formula	space group	theory	result
CrWF6	R-3	r²SCAN+U	principal component of the electric field gradient at the fluorine site 12.3 ×10²¹ V/m²; asymmetry parameter η of the F EFG tensor 0.29
LiMnF4	P21/c	r²SCAN+U	principal component of the electric field gradient at the lithium site 0.03 ×10²¹ V/m²; asymmetry parameter η of the Li EFG tensor 0.64; magnitude of CQ(Li) 0.029 MHz; highest-frequency Li NQR line 0.015 MHz; principal component of the electric field gradient at the manganese site -3.03 ×10²¹ V/m²; asymmetry parameter η of the Mn EFG tensor 0.12
triclinic C17H14ClCuN5O2	P-1, #2	r²SCAN+rVV10	principal component of the electric field gradient at the copper site -11.0 ×10²¹ V/m²; asymmetry parameter η of the Cu EFG tensor 0.23; magnitude of CQ(Cu) 58.4 MHz; highest-frequency Cu NQR line 29.4 MHz; principal component of the electric field gradient at the chlorine site 12.9 ×10²¹ V/m²; asymmetry parameter η of the Cl EFG tensor 0.11
monoclinic Ca2Rh2Sb	C2/c, #15	r²SCAN	principal component of the electric field gradient at the calcium site 2.90 ×10²¹ V/m²; asymmetry parameter η of the Ca EFG tensor 0.93; magnitude of CQ(Ca) 2.86 MHz; highest-frequency Ca NQR line 0.557 MHz; principal component of the electric field gradient at the rhodium site -8.38 ×10²¹ V/m²; asymmetry parameter η of the Rh EFG tensor 0.49
orthorhombic CaZnGa4	Cmcm, #63	r²SCAN	principal component of the electric field gradient at the calcium site -0.48 ×10²¹ V/m²; asymmetry parameter η of the Ca EFG tensor 0.17; magnitude of CQ(Ca) 0.475 MHz; highest-frequency Ca NQR line 0.102 MHz; principal component of the electric field gradient at the zinc site -0.58 ×10²¹ V/m²; asymmetry parameter η of the Zn EFG tensor 0.55
Tl2Ti2O7	C2/m	r²SCAN	principal component of the electric field gradient at the thallium site -9.05 ×10²¹ V/m²; asymmetry parameter η of the Tl EFG tensor 0.62; principal component of the electric field gradient at the titanium site 1.89 ×10²¹ V/m²; asymmetry parameter η of the Ti EFG tensor 0.94; magnitude of CQ(Ti) 11.3 MHz; highest-frequency Ti NQR line 2.19 MHz
tetragonal CrCo2ZnN	P4/mmm, #123	r²SCAN	principal component of the electric field gradient at the nitrogen site -3.76 ×10²¹ V/m²; asymmetry parameter η of the N EFG tensor 0.00; magnitude of CQ(N) 1.86 MHz; highest-frequency N NQR line 1.39 MHz
ZrMn6Ga2Sn4	P6/mmm	r²SCAN	principal component of the electric field gradient at the zirconium site 0.90 ×10²¹ V/m²; asymmetry parameter η of the Zr EFG tensor 0.00; magnitude of CQ(Zr) 3.84 MHz; highest-frequency Zr NQR line 1.15 MHz; principal component of the electric field gradient at the manganese site -3.18 ×10²¹ V/m²; asymmetry parameter η of the Mn EFG tensor 0.03